Calculated properties

r2SCAN run on TaMnRu2 intermetallic (P4/mmm, tetragonal) finished: imaginary part of the interband dielectric function at 0.5 eV = 43, imaginary part of the interband dielectric function at 0.75 eV = 38, imaginary part of the interband dielectric function at 1 eV = 23, imaginary part of the interband dielectric function at 1.25 eV = 23, imaginary part of the interband dielectric function at 1.5 eV = 22, imaginary part of the interband dielectric function at 2 eV = 26
r2SCAN run on ZrRhIn intermetallic (P-62m, hexagonal) finished: imaginary part of the interband dielectric function at 0.5 eV = 59, imaginary part of the interband dielectric function at 0.75 eV = 41, imaginary part of the interband dielectric function at 1 eV = 22, imaginary part of the interband dielectric function at 1.25 eV = 12, imaginary part of the interband dielectric function at 1.5 eV = 14, imaginary part of the interband dielectric function at 2 eV = 26